r2SCAN gives tetragonal Ca4AsNSe [I4mm, no. 107] (for T = 300 K) a frequency below which phonons contribute 50% of κL in 100 nm grains of 73 cm-1 and a frequency below which phonons contribute 90% of κL in 100 nm grains of 450 cm-1.

r2SCAN predicts that orthorhombic Li4BeSiO2N2 [Pmmn, no. 59] has a mean atomic volume of 10 A^3/atom.

HSE06 gives orthorhombic YAlN2 (yttrium aluminum nitride) [Pmc2_1, no. 26] an a-axis lattice thermal conductivity at 300 K (BTE, HSE06) of 31.34 W/(m·K), a κph,b (300 K, HSE06 BTE) of 12.24 W/(m·K), a c-axis κl at T = 300 K obtained by solving the BTE at the HSE06 level of 22.60 W/(m·K), a phonon mean-free-path at a normalised accumulated thermal conductivity of 0.5 at 300 K (Peierls–Boltzmann equation, HSE06) of 74.0 nm, an average isotopically pure lattice thermal conductivity at 300 K (BTE, HSE06) of 22.07 W/(m·K) and a four-phonon scattering fraction for heat-carrying phonons at 300 K (BTE, HSE06) of 4.0 %.

r2SCAN predicts that the (20-1) surface of monoclinic La4IrO7 (lanthanum iridium oxide) [C2/m, no. 12] (O termination above La) has an out-of-plane displacement of outer oxygen atoms (positive away from the slab centre) of -0.10 Å.

r2SCAN + spin-orbit coupling gives p-type conduction in tetragonal Ba2Sr2Bi2S (barium strontium bismuth sulfide) [I4/mmm, no. 139] (remark: The undoped crystal's own electrons and holes change the coefficient by 10 μV/K or more up to 10¹⁸ per cm³ at 600 K and up to 10¹⁹ at 900 K, and the second set's often at heavier doping and lower temperature too. Those values hang on the gap, and on giving electrons and holes the same relaxation time. r2SCAN usually makes a gap too narrow) a Seebeck coefficient α for a doping density of 1e+18/cm³ at 600 K of 444 uV/K, a Seebeck coefficient α for a doping density of 1e+19/cm³ at 600 K of 340 uV/K, a Seebeck coefficient α for a doping density of 1e+20/cm³ at 600 K of 156 uV/K and a Seebeck coefficient α for a doping density of 1e+21/cm³ at 600 K of 37 uV/K.

r2SCAN predicts that trigonal CaGeSeO6 [P-31c, no. 163] (for T = 600 K) has a lattice component of thermal conductivity (κl) of 6.3 W/(m·K), an isotopically pure lattice thermal conductivity of 6.3 W/(m·K), a lattice contribution to the thermal conductivity with 100 nm grains of 5.0 W/(m·K), a thermal diffusivity due to phonons of 1.9 mm²/s, a heat capacity at constant volume (Cv) of 3.22 MJ/(m³ K) and an anharmonic phonon linewidth as a percentage of phonon frequency (weighted by heat capacity) of 2.2.

r2SCAN+rVV10 shifted to the HSE06 gap predicts that Rb5GdO4 [Pmmn] has a photon energy hν at the 1 per micron onset of direct absorption of 3.99 eV, a calculated onset energy in excess of the band gap Eg of 0.95 eV, a photon energy hν at the 10 per micron onset of direct absorption of 4.59 eV, a direct absorption coefficient at 589 nm of 0.00 per μm and an ideal solar cell efficiency η (thickness L = 0.5 μm, direct absorption) of 0.4 %.

r2SCAN gives trigonal Ti4CNS2 [P-3m1, no. 164] a N_3d(EF) of Ti in states/(eV·Ti atom) of 0.75, a N_2p(EF) of C in states/(eV·C atom) of 0.048, a N_2p(EF) of N in states/(eV·N atom) of 0.042 and a N_3p(EF) of S in states/(eV·S atom) of 0.071.

r2SCAN gives Gd2W2O9 [P21/c] an elastic modulus c44 of 25.2 GPa, an elastic modulus c55 of 83.6 GPa, an elastic modulus c66 of 74.5 GPa, an elastic modulus c15 of -30.5 GPa, an elastic modulus c25 of -5.8 GPa and an elastic modulus c35 of 24.6 GPa.

HSE06+D3(BJ) predicts that TaTi4S7Se3 [P3m1] has a N(E) within ~0.4 eV of EF of 0.220 states/eV per atom.

r2SCAN predicts that a neutral S vacancy (site 8 of 8) in MgHg2Zn5S8 [P3m1] (48-atom cell) has an average outward displacement of the defect's nearest neighbors of -0.055 Å and a maximum host-atom displacement of 0.748 Å.

r2SCAN+U predicts that the (112) surface of CuNiCr2O8 [C2/m] (ending in O over 2 O, O and Cr) has a directionally averaged tensile surface stress of 1.0 N/m.

r2SCAN predicts that novgorodovaite (Ca2(C2O4)Cl2·2H2O) (for T = 300 K) has a frequency below which phonons contribute 50% of κL in 100 nm grains of 78 cm-1 and a frequency below which phonons contribute 90% of κL in 100 nm grains of 170 cm-1.

r2SCAN+rVV10 predicts that the Ag(111)–TiO2(001) (anatase structure) interface (remark: this method failed a lab check: a work of adhesion's change between two substrates) has a work of interfacial separation per unit area of 0.72 J m-2, a metal–substrate work of adhesion Wa (not exceeding 2σ_metal) of 0.72 J m-2 and a wetting angle θ of 115 deg.

PBEsol predicts that TiTaCu [P4/nmm] (at 3 GPa) has a lowest optical-branch frequency at the BZ center (negative for an imaginary mode) of 102.0 cm-1.

r2SCAN+rVV10 predicts that rhombohedral cadmium(II) chloride (CdCl2) [R-3m, no. 166] (remark: without LO-TO splitting) has a highest Γ-point phonon frequency of 233 cm-1.

optB86b-vdW gives K3Cu3P2 [R-3m] a crystal density of 3.38 g/cm3 and a decomposition energy (negative if stable) of -44 meV/atom.

r2SCAN+SOC predicts that orthorhombic Cu2HgGeS2Te2 [Fmm2, no. 42] (biaxial ε∥ = -0.8%, (010) plane) has a N(E) within ~0.2 eV of EF of 0.049 states/eV per atom, an E_strain of 1.059 meV/atom and an average in-plane stress (σxx + σyy)/2 (tensile > 0) of -0.898 GPa.

HSE06 predicts that the (001) surface of triclinic Tl4Nb2S11 (thallium niobium sulfide) [P-1, no. 2] (Tl termination above S, from the bulk band edges) has an E_vac − E_CBM of 3.6 eV.

r2SCAN gives tetragonal intermetallic Ba2Au3Zn4In [P-4m2, no. 115] an elastic modulus c11 of 84.7 GPa, an elastic modulus c12 of 35.2 GPa, an elastic modulus c13 of 57.3 GPa, an elastic modulus c33 of 77.1 GPa, an elastic modulus c44 of 21.9 GPa and an elastic modulus c66 of 7.7 GPa.

r2SCAN predicts that NbMnFeSi [F-43m] has a Mn–Si nearest-neighbor distance of 2.51 Å, a Nb–Fe nearest-neighbor distance of 2.51 Å and a Nb–Mn nearest-neighbor distance of 2.51 Å.

r2SCAN predicts that orthorhombic bismuth oxide fluoride (BiOF) [Pnma, no. 62] has an electron occupation of the 2p subshell per fluorine atom of 5.6 and a barycentre of the filled part of the F 2p band referenced to the valence band edge Ev of -3.47 eV.

HSE06 gives KNaLaTaO5 [P4/nmm] a calculated minimum direct band gap of 5.21 eV, a calculated electronic band gap Eg with SOC included of 5.15 eV and a calculated Eg^dir (with SOC) of 5.21 eV.

r2SCAN+U+rVV10 predicts that monoclinic KCaTiBr6 (potassium calcium titanium bromide) [C2/c, no. 15] has a calculated minimum direct band gap of 1.73 eV.

r2SCAN predicts that rhombohedral intermetallic Mg7In6 [R-3m, no. 166] has an absorptive part of the interband relative permittivity at 3 eV of 4.1 and an absorptive part of the interband relative permittivity at 5 eV of 0.95.

MACE-MPA-0 (machine-learned potential) predicts that tetragonal CaMgZnSi2 (calcium magnesium zinc silicide) [I-4m2, no. 119] (keeping the CaAgZnSi2 lattice) has a C44 of 31.03 GPa, a Poisson's ratio from the Hill-averaged bulk and shear moduli of 0.289, a longitudinal acoustic velocity (polycrystalline average) of 6.004 km/s, a polycrystalline shear wave velocity of 3.270 km/s and a θD^el of 408.9 K.

r2SCAN gives ScMnCoGe2 [I-4m2] a germanium electric field gradient (Vzz) of 4.64 ×10²¹ V/m², an electric field gradient asymmetry η at the germanium nucleus of 0.68, a Ge quadrupolar coupling constant CQ (absolute value) of 22.0 MHz and a highest NQR transition frequency for Ge of 3.53 MHz.

r2SCAN gives rhombohedral intermetallic LaPdZn2 [R3m, no. 160] an E_f of -0.6 eV per atom.

r2SCAN predicts that CaScPt [Pnma] has a Re(ε) at 633 nm of -4.0 and an imaginary permittivity ε″ at 633 nm of 12.

r2SCAN gives NiPtZnAl [F-43m] a Fermi-level DOS including spin-orbit effects of 0.45 per eV per atom and an atomization energy per atom with SOC of 4.33 eV per atom.

r2SCAN+rVV10 gives rhombohedral K33OF31 [R3m, no. 160] a crystal density of 2.59 g/cm3, a decomposition energy (negative if stable) of 28 meV/atom and a cohesive energy (E_coh) of 3.79 eV per atom.

r2SCAN predicts that monoclinic intermetallic Sr2Pd3Sn2 [C2/m, no. 12] has an E_f of -0.7 eV per atom.